Q: What does r2SCAN give for KRbInCuCl6 (F-43m) (1 + 1 superlattice)?
A: The density is 3.361 g/cm³, the mean distance to the nearest neighbour is 2.708 Å, the lattice constant a is 10.06 Å, the mean distance from Rb to its 12 nearest neighbours is 3.558 Å and the mean distance from K to its 12 nearest neighbours is 3.558 Å.

Q: What does PET-OMat-S (machine-learned potential) give for NbMoAl10 (P312)?
A: The lowest optical phonon at the zone centre (negative if imaginary) is 152.0 cm⁻¹.

Task: estimate the r2SCAN result for Li6CaSn2Bi (Immm).
Answer: net magnetic moment 0.0 μB/atom

Q: What does r2SCAN+rVV10 give for KUOS2 (P21/m)?
A: The energy above hull is 60 meV/atom, the cohesive energy is 5.31 eV/atom, the density is 4.78 g/cm³ and the formation energy with spin-orbit coupling is -2.143 eV/atom.

Task: estimate the r2SCAN result for Ag4Au2TaNbSe7S (Pm).
Answer: mean electronic relative permittivity 5.720 and long-wavelength refractive index (mean over directions) 2.392

Task: estimate the r2SCAN result for the (010) face of Ti5Nb2Mo5 (C2/m).
Answer: surface energy 2.4 J/m2

Q: What does r2SCAN give for AgAuF4 (I4/mcm) (300 K)?
A: The lattice thermal conductivity (a) is 1.2 W/(m K), the lattice thermal conductivity (b) is 1.2 W/(m K) and the lattice thermal conductivity (c) is 1.4 W/(m K).

Experimentally, TaF5 (C2/m) has a formation enthalpy of -1902 kJ/mol (298 K). Experimentally, TaF5 (monoclinic, C2/m) has a density of 5.19 g/cm³ (calculated from X-ray cell).
Task: estimate the r2SCAN+rVV10 result for TaF5 (P21/c).
Answer: energy above hull 76 meV/atom, cohesive energy 5.54 eV/atom, density 5.54 g/cm³ and formation energy with spin-orbit coupling -3.409 eV/atom

Task: estimate the r2SCAN+rVV10 result for the (131) face of Cs4AsF3 (Cmcm) (remark: perhaps lowered by a distortion).
Answer: surface energy 0.1 J/m2

Task: estimate the r2SCAN result for BaNiC2 (Amm2).
Answer: highest phonon frequency 1526 cm-1, mean phonon frequency 367 cm-1, Debye temperature of the mean phonon frequency 705 K, widest phonon gap 962 cm-1, zero point energy 68.3 meV/atom and isochoric specific heat at 298 K 0.355 J/(g K)

Task: estimate the HSE06 result for SnTe2 (I-42d).
Answer: calculated least direct gap 1.42 eV, calculated band gap with spin-orbit coupling 0.74 eV and calculated least direct gap with spin-orbit coupling 1.04 eV

Task: estimate the r2SCAN with spin–orbit coupling result for electrons in CsSmS2 (R-3m).
Answer: highest power factor over relaxation time (300 K) 11 ×10¹⁰ W/(m K² s), highest power factor over relaxation time (600 K) 31 ×10¹⁰ W/(m K² s) and highest power factor over relaxation time (900 K) 55 ×10¹⁰ W/(m K² s)

Task: estimate the r2SCAN+rVV10 result for Sc2Te5O13 (P-1) (at 600 K).
Answer: lattice thermal conductivity 1.4 W/(m K), isotopically pure lattice thermal conductivity 1.4 W/(m K), lattice thermal conductivity in 100 nm grains 1.3 W/(m K), lattice thermal diffusivity 0.51 mm²/s, isochoric heat capacity 2.75 MJ/(m³ K) and heat capacity weighted anharmonic linewidth percent of frequency 5.7

Q: What does r2SCAN give for K2ZrSi3O9·H2O (P212121)?
A: The field gradient Vzz (Zr) is -2.15 ×10²¹ V/m², the field gradient's asymmetry (Zr) is 0.66, the quadrupole coupling size (Zr) is 9.16 MHz and the highest NQR line (Zr) is 2.57 MHz.

Task: estimate the r2SCAN with spin–orbit coupling result for Ag2Mn2AlS6 (C2/m).
Answer: magnetic anisotropy constant 0.24 MJ/m³, magnetic anisotropy energy 0.15 meV per magnetic atom, magnetic anisotropy field 1.5 T, magnetic hardness parameter 1.37, bound on the energy product 32 kJ/m³ and spin magnetisation 0.40 T

Q: What does r2SCAN give for CaAg3Ga2 (P6/mmm)?
A: The absorption of a small sphere in water (400 to 700 nm) is 22 μm²/μm³ and the absorption of a small sphere in water (700 to 1350 nm) is 3.9 μm²/μm³.

Task: estimate the MS-B86bl result for Al5N3As2 (I4/mmm) (remark: doubtful).
Answer: refractive index at 589 nm 3.035 and extinction coefficient at 193 nm 2.135

Task: estimate the r2SCAN+U result for ZnVO(SeO3)2 (P21/c).
Answer: bulk over shear modulus 1.56, longitudinal sound speed 4.20 km/s, transverse sound speed 2.47 km/s, mean sound speed 2.74 km/s, Debye temperature 338 K and minimum lattice thermal conductivity 0.87 W/(m K)

Task: estimate the r2SCAN result for Sc5Co2Te (I4/mcm).
Answer: states at Fermi level with spin-orbit coupling 0.67 per eV per atom

Task: estimate the r2SCAN+U result for 2H-AgCoO2 (P63/mmc) (600 K).
Answer: median speed (heat carriers along the worst direction) 3.8 km/s and median lifetime (heat carriers along the worst direction) 11 ps

Task: estimate the r2SCAN result for CoNi7 (P-6m2).
Answer: net magnetic moment 0.9 μB/atom

Task: estimate the r2SCAN result for Pb3Cd3SSe5 (P3m1).
Answer: mean electron effective mass 0.21 m_e

Q: What does r2SCAN give for CaZr2S4 (Cmcm)?
A: The unscreened plasma energy of free electrons is 2.36 eV, the least unscreened plasma energy over polarisations is 1.49 eV, the lowest plasmon is 1.77 eV, the width of clear window above plasmon is 0.00 eV, the sunlight absorbed by an opaque piece is 65 % and the daylight through a 10 nm film is 58 %.

Task: estimate the r2SCAN result for a dilute Cu solute in ZrIn3 (I4/mmm) (remark: it replaces In; with a chemical potential of -0.13 eV for the replaced atom).
Answer: heat of solution from its element 0.78 eV